Simulation summary

HfN4SiZr2 (Pmm2) / SevenNet-l3i5 (machine-learned potential) / cell volume (Z = 1) 90.46 Å³ / volume per atom 11.31 Å³
BaInZn (P6_3/mmc) / r²SCAN / cell volume 373.3 Å³ / number of formula units Z 4
Ag4Al5Cu (P-6m2) / PET-MAD-S 1.6 (machine-learned potential) / cell volume (10 atoms) 159.3 Å³ / volume per atom 15.93 Å³
monoclinic potassium chlorate / HSE06 / cell volume (10 atoms) 181.4 Å³
Hg2MgTe3 (I4/mmm) / HSE06 / cell volume 332.6 Å³ / number of atoms in the cell 12 / volume per atom 27.72 Å³
double perovskite CuLa2O6Rh / r²SCAN / cell volume (Z = 2) 244.6 Å³
CdS4Se2Zn5 (P3m1) / Stillinger-Weber (force field) / cell volume 259.3 Å³ / number of formula units Z 1 / volume per atom 21.61 Å³
Sb2SiSe5 (P-1) / r2SCAN+rVV10 / cell volume 444.8 Å³ / number of formula units Z 2 / volume per atom 27.80 Å³